r2SCAN+rVV10 predicts that AgCaCl$_3$ [R$\bar{3}$c, rhombohedral] has a density of 3.29 g/cm³, a decomposition energy (negative if stable) of 40 meV per atom and a cohesive energy per atom of 3.78 eV/atom.
r2SCAN gives Rb$_2$Al$_2$O$_7$B$_2$ [P$\bar{3}$1c, trigonal] a density of 3.12 g/cm³, a decomposition energy (negative if stable) of 7 meV per atom and a cohesive energy per atom of 5.95 eV/atom.
r2SCAN gives CaMg2Hg [Cmcm] a density of 4.71 g/cm³, a decomposition energy (negative if stable) of 4 meV per atom, a cohesive energy per atom of 1.82 eV/atom and a D(E$_F$) of 0.54 per eV per atom.
PBE gives W4Al [I4/m] a density of 15.93 g/cm³, a decomposition energy (negative if stable) of 57 meV per atom, a cohesive energy per atom of 7.40 eV/atom and a D(E$_F$) of 0.50 per eV per atom.
r2SCAN predicts that orthorhombic-II ZrO$_2$ has a density of 6.74 g/cm³, a decomposition energy (negative if stable) of 89 meV per atom and a cohesive energy per atom of 7.44 eV/atom. In the lab, ZrO2 (P21/c) shows a cohesive energy of 7.59 eV per atom (atomization enthalpy at 298 K, from measured heats, thermochemical cycle). In the lab, ZrO2 (monoclinic, P21/c) shows a density of 5.89 g/cm³ (298 K).
r2SCAN predicts that K$_3$NbO$_8$ [I$\bar{4}$2m, tetragonal] has a density of 3.12 g/cm³, a decomposition energy (negative if stable) of 95 meV per atom and a cohesive energy per atom of 4.18 eV/atom.
r2SCAN+rVV10 gives Na$_4$KCl$_5$ [R$\bar{3}$m, rhombohedral] a density of 2.21 g/cm³, a decomposition energy (negative if stable) of 11 meV per atom and a cohesive energy per atom of 3.37 eV/atom.
r2SCAN gives BiNi$_2$Te [P$\bar{6}$m2, hexagonal] a density of 10.07 g/cm³, a decomposition energy (negative if stable) of 31 meV per atom, a cohesive energy per atom of 3.55 eV/atom and a D(E$_F$) of 0.63 per eV per atom.
r2SCAN gives Fe$_4$ZrP$_2$ [P4$_2$/mnm, tetragonal] (spin polarisation off) a density of 7.60 g/cm³, a cohesive energy per atom of 4.88 eV/atom and a D(E$_F$) of 1.024 per eV per atom.
r2SCAN gives PtBa$_2$ [R$\bar{3}$m, rhombohedral] a density of 5.66 g/cm³, a decomposition energy (negative if stable) of -37 meV per atom, a cohesive energy per atom of 3.97 eV/atom and a D(E$_F$) of 0.45 per eV per atom.
PBEsol gives rutile SnO$_2$ [P4$_2$/mnm, tetragonal] (Pnnm before geometry optimization) a density of 6.846 g/cm³, a mean distance to the closest neighbouring atom of 2.066 Å, a length of lattice vector a of 4.770 Å, a lattice parameter c of 3.213 Å and a shortest Sn–X distance (X any atom) of 2.066 Å. In the lab, SnO2 (P42/mnm) shows a density of 6.99 g/cm³ and a = 4.72, c = 3.17 Å.
r2SCAN+rVV10 predicts that VCsH$_3$ [P6$_3$/mmc, hexagonal] has a density of 3.60 g/cm³, a decomposition energy (negative if stable) of -67 meV per atom and a cohesive energy per atom of 2.91 eV/atom.
r2SCAN+U gives AlNiCs$_2$O$_4$ [I$\bar{4}$, tetragonal] a density of 4.98 g/cm³ and a decomposition energy (negative if stable) of 89 meV per atom.
r2SCAN+U predicts that CoV2O5F2 [C2/c] has a density of 3.62 g/cm³ and a decomposition energy (negative if stable) of 65 meV per atom.
PBE gives In$_3$Pd$_4$Tb [P4/mmm, tetragonal] a density of 10.17 g/cm³ and a D(E$_F$) of 0.46 per eV per atom.
PBE gives Li8SiAs [P-3m1] a density of 1.67 g/cm³, a decomposition energy (negative if stable) of 10 meV per atom, a cohesive energy per atom of 2.43 eV/atom and a D(E$_F$) of 0.17 per eV per atom.
r2SCAN+rVV10 gives SnNa$_2$Cl$_6$ [P$\bar{3}$1m, trigonal] a density of 2.65 g/cm³ and a cohesive energy per atom of 3.16 eV/atom.
PBEsol predicts that HfZr$_2$C$_3$ [I4/mmm, tetragonal] has a density of 8.744 g/cm³, a mean distance to the closest neighbouring atom of 2.314 Å, a length of lattice vector a of 3.288 Å, a lattice parameter c of 13.95 Å and a mean Hf-site bond distance (CN = 6) of 2.320 Å.
r2SCAN+rVV10 predicts that ScCaCs$_2$I$_6$ [P6$_3$/mmc, hexagonal] has a density of 4.31 g/cm³, a decomposition energy (negative if stable) of 31 meV per atom and a cohesive energy per atom of 3.32 eV/atom.
r2SCAN+rVV10 gives ZrSc$_2$C$_2$Cl$_2$ [R$\bar{3}$m, rhombohedral] a density of 3.98 g/cm³, a decomposition energy (negative if stable) of 21 meV per atom and a cohesive energy per atom of 6.25 eV/atom.
r2SCAN gives Fe$_3$LiO$_6$ [R3, rhombohedral] a density of 4.73 g/cm³, a decomposition energy (negative if stable) of 10 meV per atom and a cohesive energy per atom of 4.88 eV/atom.
r2SCAN gives SrMgC$_2$O$_6$ [R32, rhombohedral] a density of 3.33 g/cm³ and a cohesive energy per atom of 5.88 eV/atom.
r2SCAN+U gives Co8O(PO4)4Cl3 [P1] a density of 3.98 g/cm³ and a decomposition energy (negative if stable) of 18 meV per atom.
r2SCAN predicts that Ag$_2$MgPm [Fm$\bar{3}$m, cubic] has a density of 7.24 g/cm³ and a D(E$_F$) of 0.938 per eV per atom.